Computed values

Formula, Space group, Theory, Result
InAlGa2TeSe3, Cm, r2SCAN+D3(BJ), V/N 28 Å³/atom
Mg2TiN2, P-3m1, r2SCAN with the coupling to phonons, "linear specific heat coefficient γel (r2SCAN, incl. any SOC correction) 5.30 mJ/(mol K²)"